DFT results

GGA-PBEsol predicts that Pd2AuCu4 intermetallic (Cmcm, no. 63) (remark: doubtful: it relaxed to a cell whose proportions differ from the given one's by over 8%) has a cell volume (Z = 4) of 366.2 Å³.
GGA-PBEsol predicts that CrPd5Te (P4/mmm) has a unit cell volume of 114.5 Å³ and a number of formula units Z of 1.
GGA-PBE predicts that ordered Sn2.5Ge0.5Pb2 (Imm2, no. 44) has a unit cell volume of 775.4 Å³ and a number of atoms in the cell of 20.
r²SCAN gives the uranium tungsten boride UWB4 (Cmmm, no. 65) a unit cell volume of 253.9 Å³ and a number of atoms in the cell of 24.
PET-OMat-S (machine-learned potential) predicts that Pt3NiGeSi3 (Pm, no. 6) has a cell volume (Z = 1) of 119.4 Å³.
GGA-PBEsol gives the cadmium beryllium fluoride CdBeF4 (Cmmm, no. 65) a conventional cell volume of 132.8 Å³ and a number of formula units Z of 2.
vdW-DF2 predicts that Mg2RuAl (P63/mmc) has a conventional cell volume of 147.9 Å³, a number of atoms in the cell of 8 and a volume per atom of 18.49 Å³.
SevenNet-0 (machine-learned potential) gives Hf4BO3 (Pm-3m) a conventional cell volume (Z = 1) of 100.8 Å³.
PET-OMat-S (machine-learned potential) gives Sr2Au6Sn intermetallic (C2/m, no. 12) a unit cell volume of 426.6 Å³, a number of formula units Z of 2 and a volume per atom of 23.70 Å³.
GGA-PBE gives GaCu2 (I4/mmm) a volume of the unit cell (Z = 2) of 79.07 Å³.
r²SCAN predicts that PtAl7F24 (P-1) has a unit cell volume of 377.3 Å³ and a number of formula units Z of 1.
r²SCAN predicts that In2AsSb (P3m1) has a conventional cell volume (4 atoms) of 127.3 Å³.
EAM (force field) predicts that ordered Ta5Mo0.5W0.5 (C2/m, no. 12) has a unit-cell volume (24 atoms) of 421.6 Å³.
EAM (force field) predicts that TaCoW2 intermetallic (F-43m, no. 216) (remark: not the ground state) has a cell volume (16 atoms) of 248.5 Å³.
GGA-PBEsol predicts that Ga5As2Sb3 (R3m) has a volume of the unit cell (hexagonal axes, 30 atoms) of 786.3 Å³ and a volume per atom of 26.21 Å³.
GGA-PBEsol predicts that TaCoRh6 intermetallic (P4/mmm, no. 123) has a volume of the conventional unit cell (Z = 1) of 109.9 Å³ and a volume per atom of 13.74 Å³.